DFT results

We ran MACE-MPA-0 (machine-learned potential) on Ag2 Pb1 Si1 in P63/mmc and found that its unit-cell volume (Z = 2) is 184.1 Å³.
We ran AM05 on Co3 Ga1 Nb1 Ta1 in P-6m2 and found that its volume of the conventional unit cell (Z = 2) is 152.7 Å³.
We ran optB86b-vdW on Ge2 S1 Se1 in P21/m and found that its conventional cell volume (8 atoms) is 178.4 Å³.
When B1 Ga3 Lu1 Y3 in Cm is calculated with PBEsol, the conventional cell volume is 335.5 Å³, the number of atoms in the cell is 16 and the volume per atom is 20.97 Å³.
When Ge2 Rh2 Tb1 in I4/mmm is calculated with r2SCAN, the conventional cell volume is 174.0 Å³, the number of formula units Z is 2 and the volume per atom is 17.40 Å³.
We ran HSE06 on Cs2Rb2Cd4Sb3As in I4mm and found that its volume of the conventional unit cell is 840.0 Å³ and its number of formula units Z is 2.
When S6 Sn2 W1 in C2/m is calculated with rev-vdW-DF2, the unit cell volume (18 atoms) is 402.4 Å³.
We ran PBEsol on Co1 Pt1 Si1 in F-43m and found that its unit-cell volume (12 atoms) is 161.9 Å³.
We ran r2SCAN+rVV10 on As2 Se5 in Fdd2 and found that its unit cell volume is 1714 Å³ and its number of atoms in the cell is 56.
When Ra2HgSeO6 in Fm-3m is calculated with PET-MAD-S 1.6 (machine-learned potential), the conventional cell volume is 598.4 Å³ and the number of formula units Z is 4.
When La1 Ni2 Zn1 in Pmmn is calculated with r2SCAN, the unit cell volume is 143.8 Å³ and the number of atoms in the cell is 8.
When cubic InP in F-43m is calculated with r2SCAN, the volume of the unit cell is 206.1 Å³, the number of formula units Z is 4 and the volume per atom is 25.76 Å³.
When CuSn3O4 in P4/mmm is calculated with rev-vdW-DF2, the cell volume is 125.7 Å³ and the number of formula units Z is 1.
We ran PBE on orthorhombic AgGaSe2 and found that its unit cell volume (Z = 4) is 412.6 Å³ and its volume per atom is 25.79 Å³.
When Ag1 Al1 As1 F1 O4 in C2/c is calculated with r2SCAN+rVV10, the volume of the conventional unit cell (Z = 4) is 363.2 Å³.
We ran r2SCAN on MnGe4 in Im-3m and found that its cell volume V is 187.3 Å³, its number of atoms in the cell is 10 and its volume per atom is 18.73 Å³.
When Bi2 Cu1 K1 Te4 in P2/m is calculated with r2SCAN, the cell volume V (Z = 2) is 542.9 Å³ and the volume per atom is 33.93 Å³.
We ran r2SCAN+rVV10 on RaPd2P in P4/nmm and found that its cell volume V is 189.6 Å³, its number of atoms in the cell is 8 and its volume per atom is 23.70 Å³.
When CsCl-type LiAg is calculated with PET-OMAD-S (machine-learned potential), the unit cell volume is 30.00 Å³, the number of formula units Z is 1 and the volume per atom is 15.00 Å³.
We ran PET-OMat-S (machine-learned potential) on TaNbO4 in Pmmm and found that its unit cell volume is 145.8 Å³, its number of formula units Z is 2 and its volume per atom is 12.15 Å³.
When Ti4CdInC2 in P-6m2 is calculated with PBEsol, the cell volume V is 117.0 Å³ and the number of formula units Z is 1.
When In2 Nb1 Ru8 Sc5 in P2/m is calculated with PBEsol, the unit cell volume (Z = 1) is 253.6 Å³.
We ran r2SCAN on C4 Ti3 V1 in Cmmm and found that its unit cell volume is 156.6 Å³ and its number of atoms in the cell is 16.
When Mo2 S3 Se1 in P3m1 is calculated with PBE+D3(BJ), the unit cell volume is 107.0 Å³, the number of formula units Z is 1 and the volume per atom is 17.83 Å³.